Computed values

At the DFT (LDA) level, VMnAs (vanadium manganese arsenide) (P-62m, hexagonal) (remark: the magnetic order is undecided) shows a total spin moment of 0.04 μB per formula unit.
According to DFT (r2SCAN), Mg<sub>5</sub>Zn<sub>6</sub> intermetallic (Cmmm, orthorhombic) has a total magnetic moment per formula unit of 0.00 μB.
At the r²SCAN+U+rVV10 level, ZnMnCl<sub>4</sub> (zinc manganese chloride) (Fdd2, orthorhombic) shows a net magnetic moment of 0.00 μB per formula unit.
According to DFT (r2SCAN), Zr<sub>5</sub>N<sub>6</sub> (zirconium nitride) (R-3m, rhombohedral) has a net moment of 0.00 μB/formula unit.
At the DFT (r2SCAN) level, Ag<sub>8</sub>Hg<sub>3</sub>Ge<sub>4</sub>MoO<sub>16</sub> (C2, monoclinic) shows a magnetic moment of 0.00 μB/formula unit.
According to optB86b-vdW, hexagonal GST-147 has a net moment of 0.00 μB per formula unit.
At the r²SCAN+U level, CaMn<sub>3</sub>V<sub>4</sub>O<sub>12</sub> (calcium manganese vanadium oxide) (C2/m, monoclinic) shows a net magnetic moment of 19.0 μB/formula unit.
According to r²SCAN+rVV10, Bi<sub>4</sub>Br<sub>3</sub> (bismuth bromide) (P-31m, trigonal) has a magnetic moment of 0.00 μB/formula unit.
At the DFT (r2SCAN) level, V<sub>3</sub>Mn<sub>2</sub>Al<sub>3</sub> intermetallic (Immm, orthorhombic) shows a net moment of 4.0 μB/formula unit.
According to DFT (r2SCAN), lithium monoarsenide (P3<sub>2</sub>21, trigonal) has a total magnetic moment of 0.00 μB per formula unit.
According to r²SCAN+U+rVV10, Cu<sub>4</sub>O<sub>4</sub>N (P-1, triclinic) has a total spin moment of 0.00 μB per formula unit.
At the DFT (r2SCAN) level, ScNiAl (P-62m) shows a total magnetic moment of 0.00 μB per formula unit.
At the DFT (r2SCAN) level, Mg<sub>2</sub>Ir<sub>2</sub>Zn intermetallic (Immm, orthorhombic) shows a net moment per formula unit of 0.00 μB.
According to DFT (LDA), RuCo4Ni (Amm2) (remark: another spin order may be lower) has a magnetic moment of 5.55 μB per formula unit.
According to DFT (r2SCAN), CuPtO2 (Pmmm) has a magnetic moment of 0.00 μB per formula unit.
According to DFT (r2SCAN), YbRh(CO3)2 (P-1) has a magnetic moment per formula unit of 1.0 μB.
According to DFT (PBE), TiAl<sub>9</sub> intermetallic (Cmmm, orthorhombic) has a total magnetic moment per formula unit of 0.00 μB.
At the DFT (PBEsol) level, Pb<sub>3</sub>HgS<sub>4</sub> (lead mercury sulfide) (Amm2, orthorhombic) shows a total magnetic moment per formula unit of 0.00 μB.
At the DFT (r2SCAN) level, CeMg2Si2 (P4/mmm) shows a magnetic moment per formula unit of 0.99 μB.
At the DFT (r2SCAN) level, AgS2 (Pnnm) shows a total spin moment per formula unit of 0.00 μB.
According to DFT (PBE), half-Heusler TmNiSb (remark: other calculations of this phase find no net moment) has a net magnetic moment of 1.64 μB/formula unit.
According to DFT (r2SCAN), Ni15ZnSi4 (P4/mmm) has a total spin moment per formula unit of 2.61 μB.
According to DFT (PBE), Mg2FeVO6 (P4/mmm) (remark: another spin order may be lower) has a net magnetic moment of 2.37 μB per formula unit.
According to hybrid DFT (HSE06), tetragonal Ruddlesden-Popper Sr<sub>3</sub>Hf<sub>2</sub>O<sub>7</sub> has a net moment of 0.00 μB/formula unit.
At the DFT (r2SCAN) level, half-Heusler TiIrAs (F-43m, cubic) shows a total magnetic moment of 0.00 μB/formula unit.
At the DFT (r2SCAN) level, La32N31Te (Pm-3m) shows a magnetic moment of 0.00 μB/formula unit.
At the r²SCAN+D3(BJ)-ATM level, ZrVAg<sub>2</sub>Ga<sub>4</sub> intermetallic (P4mm, tetragonal) (remark: another spin order may be lower) shows a magnetic moment of 2.07 μB per formula unit.
At the DFT (r2SCAN) level, Mn3Ni (I4/mmm) shows a total spin moment per formula unit of 4.09 μB.
At the DFT (r2SCAN) level, Nd<sub>4</sub>N<sub>2</sub>S<sub>3</sub> (C2/m, monoclinic) (remark: 4f moments left out) shows a net magnetic moment per formula unit of 0.00 μB.
According to DFT (r2SCAN), CdSn<sub>2</sub>TeO<sub>8</sub> (C2/m, monoclinic) has a magnetic moment of 0.00 μB per formula unit.
At the DFT (r2SCAN) level, CaErGa (Pnma) (remark: 4f moments left out) shows a total magnetic moment of 0.00 μB/formula unit.
At the r²SCANh level, LaBiO<sub>2</sub>Cl<sub>2</sub> (Pmma, orthorhombic) shows a magnetic moment of 0.00 μB per formula unit.